First-principles data

Calculations on YTiP in P4/nmm with r²SCAN yield a plasma frequency of 3.42 eV, a rms Fermi velocity of 4.04 ×10⁵ m/s, a resistivity times mean free path of 17.8 ×10⁻¹⁶ Ω m², a lowest plasma frequency of 2.21 eV, a highest plasma frequency of 3.88 eV and a resistivity times mean free path along best axis of 13.6 ×10⁻¹⁶ Ω m².
Calculations on AuTe₂Cl in Cmcm with r2SCAN+rVV10 yield a plasma frequency of 1.09 eV, a rms Fermi velocity of 4.49 ×10⁵ m/s, a resistivity times mean free path of 219 ×10⁻¹⁶ Ω m², a lowest plasma frequency of 0.18 eV, a highest plasma frequency of 1.60 eV and a resistivity times mean free path along best axis of 127 ×10⁻¹⁶ Ω m².